rhombohedral Ra2SrUO6 (#148); r2SCAN; unit cell volume (hexagonal axes): 540.9 Å³; number of atoms in the cell: 30; volume per atom: 18.03 Å³
monoclinic CuRuI6 (#12); r²SCAN+D3(BJ); unit-cell volume (16 atoms): 512.6 Å³; volume per atom: 32.04 Å³
trigonal HfMnSb2 (#164); PBEsol; unit-cell volume: 85.48 Å³; number of atoms in the cell: 4; volume per atom: 21.37 Å³
monoclinic Y3CTe2 (#15); r²SCAN+rVV10; volume of the unit cell (24 atoms): 595.9 Å³; volume per atom: 24.83 Å³
monoclinic potassium heptafluorotantalate (#14); r2SCAN; unit cell volume: 622.8 Å³; number of atoms in the cell: 40
tetragonal ZrIn3 (#139); r²SCAN+rVV10; unit-cell volume: 176.6 Å³; number of formula units Z: 2; volume per atom: 22.07 Å³
orthorhombic K2CdTe2 (#72); PBE; unit cell volume (20 atoms): 794.0 Å³
trigonal YSc2N3 (#164); HSE06; conventional cell volume (Z = 1): 74.16 Å³
Pb2O3 (P21/c); vdW-DF3-opt2; unit cell volume: 314.8 Å³; number of atoms in the cell: 20
hexagonal Li2RhSi3 (#194); PBE; conventional cell volume: 171.5 Å³; number of atoms in the cell: 12; volume per atom: 14.29 Å³
hexagonal Ti6Bi2P (#189); revTPSS; conventional cell volume: 160.4 Å³; number of atoms in the cell: 9
triclinic Ag5Br2F5 (#2); r2SCAN; unit cell volume (Z = 1): 211.6 Å³; volume per atom: 17.63 Å³